First-principles data

copper mercury indium sulfide (Cu2HgIn2S5) (Cm, #8), neutral copper vacancy, Cu-rich / r2SCAN / energy of formation: 0.67 eV
yttrium nickel phosphide (Y2NiP2) (P63/mmc, #194) / r2SCAN / real relative permittivity (n² − k²) at 633 nm: 5.0 / imaginary part of the dielectric constant at a wavelength of 633 nm: 10
HoICl2 (C2/m, #12) / r²SCAN+rVV10 / size of the Cl NMR quadrupolar coupling C_Q: 7.66 MHz / maximum chlorine nuclear quadrupole resonance (NQR) frequency: 4.03 MHz
intermetallic Ti2Ru3Ga (P4/mmm, #123) / MACE-MPA-0 (machine-learned potential) / cell volume per atom: 14.3 Å³ per atom
P-4m2 AlInAs2(001) [zincblende (100)] on P42/ncm AuBr(001) / r²SCAN+rVV10 with HSE06 band edges / VBO (AlInAs2 relative to AuBr): 1.39 eV / CBO (AlInAs2 relative to AuBr): 0.282 eV
wurtz-stannite Li2CdSnS4 / r2SCAN (remark: signs depend on the cell's orientation) / piezoelectric coefficient e15: 0.18 C/m2 / piezoelectric coefficient e24: 0.14 C/m2 / piezoelectric coefficient e31: 0.16 C/m2 / piezoelectric coefficient e32: 0.22 C/m2 / piezoelectric coefficient e33: -0.35 C/m2
Ce3Cr2N6 (I4/mmm) / r2SCAN / Drude plasma energy ħΩ_p: 1.37 eV / root mean square (RMS) electron velocity on the Fermi surface: 1.17 ×10⁵ m/s / ρ·λ: 35.1 ×10⁻¹⁶ Ω m² / minimum plasma energy ħω_p: 0.48 eV / largest principal plasma frequency: 1.64 eV / ρλ along the most favorable axis: 24.5 ×10⁻¹⁶ Ω m²
ordered Mg0.2Zn0.8Se (I-4m2, #119) / PET-MAD-S 1.6 (machine-learned potential) / lowest zone-center optical phonon frequency (negative if imaginary): 49.45 cm^-1
actinium magnesium tantalum nitride (AcMg2TaN4) (Pmn21, #31) / HSE06 / theoretical minimum direct band gap: 3.25 eV / theoretical SOC-corrected band gap: 2.91 eV / theoretical spin-orbit-corrected direct band-gap energy: 3.13 eV
β-W(111) grown on AlB2-type YSi2(11-20) / r²SCAN+rVV10 / work of separation W_sep: 4.26 J m⁻² / smallest cross-interface atomic separation: 2.52 Å / contact potential: 0.817 eV
Bi8PdSi7O28 (P1) / r2SCAN / modulus of elasticity in shear: 38 GPa / modulus of elasticity in tension: 92 GPa
Ca4NiO6 (R-3c), Li on Ca's site, site 6a at 0 0 0.25, in equilibrium with the phases into which the crystal would decompose / r²SCAN with HSE06 band edges / E_form (E_F at midgap): 0.46 eV
yttrium iron silicide (Y3Fe2Si4) (C2/m, #12) / r2SCAN / occupation n_4d per Y atom: 2.2 / centroid of the occupied Y 4d PDOS (E_F = 0): -2.61 eV / occupation n_3d per Fe atom: 6.9 / centroid of the occupied Fe 3d PDOS (E_F = 0): -2.32 eV / occupation n_3p per Si atom: 3.0 / centroid of the occupied Si 3p PDOS (E_F = 0): -3.08 eV
high-pressure clinoenstatite (MgSiO3) (C2/c), Li on Mg's site, site 4e at 0 0.73 0.25 / HSE06 (remark: further charges may be stable) / acceptor ionization energy (0/-): 0.92 eV / E_c − ε(0/-): 5.71 eV
Ta(100) contact to ML phosphorene / r²SCAN+rVV10 (remark: the sheet didn't stay whole) / unrelaxed W_sep: 5.546 J m⁻² / interlayer distance: 1.805 Å / work function Φ of the contact: 3.950 eV / vacuum-level shift ΔE_vac upon sheet adsorption: 0.582 eV
yttrium rhodium silicide (Y4Rh7Si6) (Im-3m, #229) / r2SCAN / distance between the nearest rhodium and silicon atoms: 2.48 Å / distance between the nearest yttrium and rhodium atoms: 2.92 Å
Ce4CS3 (P2/c, #13) / r2SCAN / net magnetic moment μ: 0.00 Bohr magnetons per atom
mikasaite (Fe2(SO4)3) / r²SCAN+U / E_above_hull: 0.0 meV per atom / density ρ: 3.02 g cm⁻³; vs experiment: density 3.097 g/cm³
ruthenium iridium oxide (RuIr3O8) (Immm, #71) / time-dependent r²SCAN / main EELS peak energy (TDDFT): 32.5 eV
AuSb3O6 (P2/m), at 5 GPa / TASK (remark: doubtful) / average electron effective mass: 1.18 mₑ
strontium rhodium titanium oxide (Sr3RhTi2O9) (P-3m1, #164) / r2SCAN / mean local plus induced spin moment per Rh atom: 1 μB
Na4Ag2AsP (Amm2) / r2SCAN / averaged Na self-IFC: 28 N/m / averaged Ag self-IFC: 94 N/m / averaged As self-IFC: 96 N/m / averaged P self-IFC: 96 N/m
La4Pt2In5 (P2/m) / r2SCAN / bulk modulus B_0: 60 GPa
magnesium mercury zinc telluride (MgHgZn2Te4) (P3m1, #156) / r2SCAN (remark: doubtful: two programs disagree under PBEsol) / Tr(κ_L)/3 at 300 K: 2.676 W m-1 K-1 / κ_L (⊥ c, 300 K): 3.234 W m-1 K-1 / lattice thermal conductivity parallel to c (300 K): 1.559 W m-1 K-1 / isotopically pure lattice thermal conductivity κ_pure at 300 K, averaged over x, y and z: 2.737 W m-1 K-1
Ac2AuP2O (C2/m, #12) / r2SCAN / zz component of the O electric-field-gradient tensor in its principal axis system: 0.33 ×10²¹ V/m² / size of the O NMR quadrupolar coupling C_Q: 0.203 MHz / maximum oxygen nuclear quadrupole resonance (NQR) frequency: 0.061 MHz
lithium silver calcium bromide (LiAgCaBr4) (Imma, #74) / r²SCAN+rVV10 / zz component of the Li electric-field-gradient tensor in its principal axis system: 0.039 ×10²¹ V/m² / asymmetry parameter η of the Li EFG tensor: 0.22 / size of the Li NMR quadrupolar coupling C_Q: 0.038 MHz / maximum lithium nuclear quadrupole resonance (NQR) frequency: 0.019 MHz / zz component of the Ag electric-field-gradient tensor in its principal axis system: -5.93 ×10²¹ V/m² / asymmetry parameter η of the Ag EFG tensor: 0.40
B2 PdAl (Pm-3m), +3.38% shear strain between [110] and [001] / PBEsol / lowest zone-center optical phonon frequency (negative if imaginary): 215.9 cm^-1
bismuth indium chloride (BiInCl6) (C2, #5) / r²SCAN+rVV10 / average Bi Bader charge: 1.76 e / average In Bader charge: 1.74 e / average Cl Bader charge: -0.58 e
sodium nickel sulfide (Na2NiS2) (Cmc21, #36) / r2SCAN / E_form: -0.97 eV per atom
BaSb3 (P21/c) / PET-OMat-S (machine-learned potential) / cell volume per atom: 37.4 Å³ per atom
bismuthinite (Bi2S3) (Pnma), (201) surface, ending in S over 2 Bi, from the bulk band edges / r²SCAN+rVV10 / surface ionisation energy: 5.74 eV
Sc3MgSi (P21/c) / r2SCAN / density ρ: 2.85 g cm⁻³ / energy relative to competing phases: 60 meV per atom / atomization energy per atom: 4.08 eV per atom / density of states at the Fermi level: 0.75 per eV per atom